DFT results

Rh2In2Sn (P-3m1) was studied in PET-OMAD-S (machine-learned potential), where its cell volume V (5 atoms) equals 94.44 Å³.
Within DFT-PBEsol, Cu4CdHgSn2Te8 (Amm2) is found to have a volume of the conventional unit cell of 941.0 Å³ and a number of formula units Z of 2.